formula  space group  functional  result
ZrRhZn₂  No. 59  r2SCAN  unit-cell volume 125.0 Å³; number of formula units Z 2; volume per atom 15.63 Å³
B2 iron monosilicide  -  PET-OMat-S (machine-learned potential)  unit-cell volume (2 atoms) 20.91 Å³
Na₂Li₂NiCo₂W₂O₁₁  No. 5  r2SCAN+U  unit-cell volume (Z = 2) 538.8 Å³
SnHfO4  F-43m  r2SCAN+D3(BJ)-ATM  unit-cell volume (Z = 4) 704.3 Å³
potassium ozonide  No. 63  r2SCAN  unit-cell volume (16 atoms) 267.8 Å³; volume per atom 16.74 Å³
AgGa₂AsSe₂  No. 22  WC  unit-cell volume (Z = 4) 586.6 Å³
Sr₃Ir₂Ga₄  No. 12  PET-OMat-S (machine-learned potential)  unit-cell volume 434.8 Å³; number of formula units Z 2
Ca₂FeNbO₆  No. 123  SevenNet-0 (machine-learned potential)  unit-cell volume (Z = 1) 127.1 Å³
SnSiGe₂  No. 160  GFN1-xTB (tight binding)  unit-cell volume (hexagonal axes) 304.2 Å³; number of formula units Z 3
AlSeCl₇  No. 1  r2SCAN+D3(BJ)  unit-cell volume 477.3 Å³; number of formula units Z 2
YbAuIn2  Cmcm  PBE  unit-cell volume (Z = 4) 384.8 Å³
Na₂WF₆  No. 71  r2SCAN-L  unit-cell volume (18 atoms) 214.0 Å³
PtPd₃  No. 25  EAM (force field)  unit-cell volume 58.96 Å³; number of formula units Z 1
In5Sb3As2  C2  HSE06  unit-cell volume (20 atoms) 644.6 Å³
LaSi2TaO8  I-4  PBEsol  unit-cell volume (Z = 2) 253.0 Å³; volume per atom 10.54 Å³
Nb2Au  P4/nmm  MACE-MPA-0 (machine-learned potential)  unit-cell volume (6 atoms) 107.9 Å³
Y4Zr3O12  P-1  HSE06  unit-cell volume 250.0 Å³; number of atoms in the cell 19; volume per atom 13.16 Å³
TaTiB₄  No. 191  mBEEF  unit-cell volume 52.17 Å³; number of atoms in the cell 6
AgCuAl₂  No. 8  SevenNet-0 (machine-learned potential)  unit-cell volume (Z = 2) 121.5 Å³; volume per atom 15.18 Å³
TlCuVO₄  No. 33  r2SCAN+U  unit-cell volume (28 atoms) 448.8 Å³; volume per atom 16.03 Å³
CsCdIBr₂  No. 123  PBE  unit-cell volume 191.9 Å³; number of formula units Z 1; volume per atom 38.38 Å³
NbV2Sb  Ama2  r2SCAN  unit-cell volume 257.3 Å³; number of formula units Z 4
BaSm₂ZnO₅  No. 62  r2SCANh  unit-cell volume 523.1 Å³; number of formula units Z 4
La₂MnRh₄Sb₃  No. 115  r2SCAN  unit-cell volume (Z = 1) 210.3 Å³; volume per atom 21.03 Å³
magnesium orthotitanate  No. 91  SevenNet-l3i5 (machine-learned potential)  unit-cell volume 309.2 Å³; number of atoms in the cell 28; volume per atom 11.04 Å³
Sr₂ScSbO₆  No. 12  PBEsol  unit-cell volume (Z = 2) 259.8 Å³
BaGa₂Te₄  No. 66  PET-OMat-S (machine-learned potential)  unit-cell volume (28 atoms) 1033 Å³
tantalum pentoxide  No. 65  PBEsol  unit-cell volume (14 atoms) 193.5 Å³
Mg₄As₂S  No. 187  revPBE+D3(BJ)  unit-cell volume (7 atoms) 180.5 Å³
ZrAs₂Se₅  No. 2  r2SCAN+rVV10  unit-cell volume (Z = 8) 1675 Å³
Ba2AlF7  P42/m  r2SCAN  unit-cell volume (Z = 2) 338.0 Å³
Mg₉In  No. 187  r2SCAN  unit-cell volume 227.9 Å³; number of formula units Z 1